Computed values

Crystal  Symmetry  Functional  Result
SrPtP  P-6m2  HISS  min. optical phonon freq. at Γ (imag. as negative) 109.3 cm^-1
Ta6PtSb  Pm-3  r2SCAN meta-GGA  first-neighbor distance r(Ta–Ta) 2.58 Å; nearest-neighbour Ta–Pt distance 2.91 Å; nearest-neighbour Ta–Sb distance 2.93 Å